Calculated properties

* Fr2BiF6 (space group P-3m1): DFT (r2SCAN) average net Bader charge per Fr atom 0.95 e, average net Bader charge per Bi atom 2.51 e, average net Bader charge per F atom -0.74 e
* BaSrAgGe (space group F-43m): DFT (r2SCAN) average net Bader charge per Ba atom 1.15 e, average net Bader charge per Sr atom 1.35 e, average net Bader charge per Ag atom -0.86 e, average net Bader charge per Ge atom -1.64 e